Computed values

compound, space group, system, functional, remark, result
N2 O3 Zr3, "Cmcm, orthorhombic", S atom occupying a N lattice site, r2SCAN with HSE06 band edges, -, number of singly occupied orbitals in the +1 charge state 0.00; number of singly occupied orbitals in the -1 charge state 2; number of singly occupied orbitals in the -3 charge state 0.00
Br6 Tl3 U1, "P21/c, monoclinic", -, r2SCAN+U, -, abs(m_spin) on U (SOC) 2.67 Bohr magnetons; total spin magnetization with SOC 2.90 μB per formula unit
I2 La2 Sn1, "P-3m1, trigonal", "2D slab, 2 layers thick", rVV10, -, cleaving energy 0.3 J m⁻²
Sr2Au2Ge, C2/m, -, r²SCAN, -, "ħω_p (intraband, unscreened) 2.40 eV; lowest bare plasma energy over all polarisations 1.20 eV; lowest plasmon frequency 3.41 eV; optical transparency window width ΔE above the plasmon 0.00 eV; Q_LSP (−ε′/ε″) at 633 nm 0.31; percentage of solar radiation absorbed by an opaque slab 46 %"
a-Mo79Ge21, -, -, r²SCAN, a learned potential made the glass; some cells are partly ordered; this method failed its lab check, sum of electronic and vibrational thermal conductivities at 300 K 5.93 W/(m K); electronic thermal conductivity at 300 K 5.17 W/(m K); κ_lat at T = 300 K 0.76 W/(m K)
Al4 Ir1 Si2 Y1, "P4/mmm, tetragonal", -, HSE, -, atomic volume 18 Å3/atom
As5 Sc6 Se1, "C2/m, monoclinic", -, r2SCAN-L, doubtful: it includes the strain energy of another functional's geometry, E_form -1.6 eV atom⁻¹
ordered MoTe1.75Se0.25, "Cm, monoclinic", "(100) in-plane biaxial strain of -3.6%, no out-of-plane cell relaxation", LDA, doubtful, direction-averaged hole mass mh (harmonic mean) 0.810 m0
N2 Sc4 Te3, "Pnma, orthorhombic", [100] axis strained uniaxially by -3%, PET-MAD-S 1.6 (machine-learned potential), -, E_strained − E_unstrained 6.036 meV atom⁻¹; stress along the uniaxial loading direction (positive for tension) -2.803 GPa
melt-quenched amorphous ZnO/Al2O3-doped SiO2 (12.2 mol% ZnO and 11.1 mol% Al2O3), -, -, r2SCAN+rVV10, a learned potential made the glass, mass per unit volume 2.666 g/cm3; elastic modulus (E) 77.312 GPa; average cation coordination number 4.078; average bond length 1.701 Å; formation energy -2.877 eV atom⁻¹
TiAl3-type Pd3In, "I4/mmm, tetragonal", -, PBEsol+DMFT, -, largest local d moment surviving at long times in the paramagnet 0.014 Bohr magnetons; maximum instantaneous local moment of a d shell 0.684 Bohr magnetons; quasiparticle mass enhancement 1/Z 1.041
O1 Ti4, "Cmce, orthorhombic", -, r²SCAN, -, bulk modulus B0 149 GPa